formula & space group & case & theory & constant-volume heat capacity at 298 K (PBEsol, harmonic approximation) [J/(mol K)] \\
\hline
Cs$_{4}$O$_{5}$U & I4/m & - & PBEsol, harmonic, at constant volume & 223 \\
AuDyIn & P$\bar{6}$2m & - & PBEsol, harmonic, at constant volume & 73.2 \\
O$_{6}$Sc$_{2}$UY & Pmc2$_{1}$ & - & PBEsol, harmonic, at constant volume & 205 \\
U$_{2}$V & P6/mmm & - & PBEsol, harmonic, at constant volume & 71.1 \\
AlBaGe & P6$_{3}$/mmc & - & PBEsol, harmonic, at constant volume & 70.5 \\
W-phase MgYZn$_{2}$ & - & - & PBEsol, harmonic, at constant volume & 94.8 \\
yttrium platinum antimonide (YPtSb) & P6$_{3}$mc & element: Sb & PBEsol, harmonic, at constant volume & 72.3 \\
NbSnTa & I4mm & - & PBEsol, harmonic, at constant volume & 71.4 \\
platinum cobaltate (CoPtO2) & R$\bar{3}$m & element: Pt & PBEsol, harmonic, at constant volume & 70.0 \\
HfTe & P$\bar{6}$m2 & element: Te & PBEsol, harmonic, at constant volume & 48.0 \\
AlP$_{2}$ & Pa$\bar{3}$ & - & PBEsol, harmonic, at constant volume & 65.1 \\